Simulation summary

[r2SCAN, averaged at 300 K] Zn₃SeS₂ [#44]: average hole effective mass = 0.62 m_0
[r2SCAN+D4, averaged at 300 K] WMoSe4 [P-6m2]: average hole effective mass = 0.99 m_0